Crystal; Symmetry; Functional; Bulk modulus B [GPa]
intermetallic Co3Au2Al4; I4/mmm; r²SCAN; 164
In2Ga2AsBi3; Pmm2; PBEsol; 43
intermetallic Li3Y6Al2In; Immm; PET-OMat-S (machine-learned potential); 47
lanthanum nickel zinc germanide (La2Ni4ZnGe3); P-4m2; r²SCAN; 118